Within G0W0 and the Bethe-Salpeter equation, for the lowest exciton, which may be dark or indirect, Na2Zn3(SeO3)4 (C2/c) (on the r2SCAN structure) (remark: estimated for the indirect exciton, with the direct one at 5.31 eV) is found to have a computed optical gap of 5.15 eV.